Calculations on Mg$_{3}$Hf$_{2}$TiN$_{6}$ in C2/m, #12 with r2SCAN shifted to the HSE06 gap yield a computed offset of the absorption onset above the band gap of 0.96 eV, an optical absorption edge at 10 μm⁻¹ (direct transitions only) of 3.17 eV, a direct optical absorption coefficient α at λ = 589 nm of 0.32 per μm and an ideal solar conversion efficiency of a 0.5 micron thick PV cell without phonon-assisted absorption of 10.1 %.

Calculations on Li$_{4}$FeCrO$_{6}$ in P1, #1 with r2SCAN+U shifted to the HSE06 gap yield a computed offset of the absorption onset above the band gap of 0.09 eV, an optical absorption edge at 10 μm⁻¹ (direct transitions only) of 2.43 eV, a direct optical absorption coefficient α at λ = 589 nm of 0.00 per μm and an ideal solar conversion efficiency of a 0.5 micron thick PV cell without phonon-assisted absorption of 14.5 %.

Calculations on MgAuF$_{6}$ in R$\bar{3}$, #148 with r2SCAN shifted to the HSE06 gap yield a computed offset of the absorption onset above the band gap of 0.15 eV, an optical absorption edge at 10 μm⁻¹ (direct transitions only) of 4.15 eV, a direct optical absorption coefficient α at λ = 589 nm of 0.00 per μm and an ideal solar conversion efficiency of a 0.5 micron thick PV cell without phonon-assisted absorption of 4.5 %.

With r2SCAN shifted to the HSE06 gap, we obtain for K2LaNb6Cl18 in R-3 a computed offset of the absorption onset above the band gap of 0.05 eV, an optical absorption edge at 10 μm⁻¹ (direct transitions only) of 1.81 eV and an ideal solar conversion efficiency of a 0.5 micron thick PV cell without phonon-assisted absorption of 14.8 %.

With r2SCAN shifted to the HSE06 gap, we obtain for LiMnPuO$_{6}$ in P$\bar{3}$1c, #163 a computed offset of the absorption onset above the band gap of 0.08 eV, an optical absorption edge at 10 μm⁻¹ (direct transitions only) of 2.82 eV, a direct optical absorption coefficient α at λ = 589 nm of 0.00 per μm and an ideal solar conversion efficiency of a 0.5 micron thick PV cell without phonon-assisted absorption of 9.7 %.

With r2SCAN shifted to the HSE06 gap+SOC, we obtain for KBiGeS3 in P21/m a computed offset of the absorption onset above the band gap of 0.20 eV, an optical absorption edge at 10 μm⁻¹ (direct transitions only) of 2.08 eV, a direct optical absorption coefficient α at λ = 589 nm of 11 per μm and an ideal solar conversion efficiency of a 0.5 micron thick PV cell without phonon-assisted absorption of 26.4 %.

Calculations on TlCu2AsBr6 in R-3, no. 148 with r2SCAN+rVV10 shifted to the HSE06 gap yield a computed offset of the absorption onset above the band gap of 0.02 eV, an optical absorption edge at 10 μm⁻¹ (direct transitions only) of 2.69 eV, a direct optical absorption coefficient α at λ = 589 nm of 0.00 per μm and an ideal solar conversion efficiency of a 0.5 micron thick PV cell without phonon-assisted absorption of 11.0 %.

With r2SCAN shifted to the HSE06 gap, we obtain for Ba$_{2}$CaOs$_{3}$O$_{12}$ in C2, #5 a computed offset of the absorption onset above the band gap of 0.08 eV, an optical absorption edge at 10 μm⁻¹ (direct transitions only) of 1.53 eV, a direct optical absorption coefficient α at λ = 589 nm of 25 per μm and an ideal solar conversion efficiency of a 0.5 micron thick PV cell without phonon-assisted absorption of 29.4 %.